DFT results

Q: What does the study of a defect in HSE06 (with r2SCAN+rVV10's lattice and size correction) give for substitutional silver on the cadmium site in Mg2CdSeS2 in Cmc2_1?
A: The defect's donor level by HSE06, below the conduction-band bottom is 3.18 eV, the defect's acceptor level by HSE06, above the valence-band top is 1.04 eV and the defect's deepest level by HSE06, from the nearer band edge is 1.04 eV.

Q: What does GGA-PBEsol give for CaPtAl2 in R3m?
A: The resistivity times mean free path, ρλ (mean over directions) is 13.37 10⁻¹⁶ Ω m², the resistivity times mean free path, ρλ (in the basal plane) is 12.67 10⁻¹⁶ Ω m², the resistivity times mean free path, ρλ (along c) is 15.04 10⁻¹⁶ Ω m², the Poisson's ratio (Hill average) is 0.245, the longitudinal speed of sound in a polycrystal is 4.718 km/s and the transverse speed of sound in a polycrystal is 2.741 km/s.

Q: What does r2SCAN+rVV10 give for C12H12BN8Tl in P-1?
A: The field gradient Vzz (Tl) is -19.1 ×10²¹ V/m², the field gradient's asymmetry (Tl) is 0.14, the field gradient Vzz (B) is -0.102 ×10²¹ V/m², the field gradient's asymmetry (B) is 0.94, the quadrupole coupling size (B) is 0.100 MHz and the highest NQR line (B) is 0.057 MHz.

Q: What does r²SCAN give for Mg6Pt5Zn in P2/m?
A: The colour CIELAB (L*) is 85, the colour CIELAB (a*) is 0.00, the colour CIELAB (b*) is 3 and the colour CIELAB (C*) is 3.

Q: What does r²SCAN give for CrFe6Ni7 in P4/mmm (at 1.5 GPa)?
A: The density of states within about 0.4 eV of the Fermi level is 0.661 states/eV per atom, the spin polarisation near the Fermi level is -37.25 % and the largest spin moment on one atom is 2.914 μB.

Q: What does rVV10 give for Hf2TeSe5 in Pm?
A: The formation energy is -0.89 eV per atom.

Task: estimate the r2SCAN with HSE06 band edges result for Eu on Mg's site in Mg2SiSe4 in Pnma (site 4c at 0.23 0.25 0.49).
Answer: zero phonon line (electron capture at charge +1) 2.21 eV, relaxation energy (electron capture at charge +1) 0.20 eV, emission peak if radiative (electron capture at charge +1) 2.01 eV and emission width at 300 K (electron capture at charge +1) 0.24 eV

Q: What does r2SCAN+U give for CoTi2O5 in Cmcm?
A: The net magnetic moment is 0.00 μB per atom.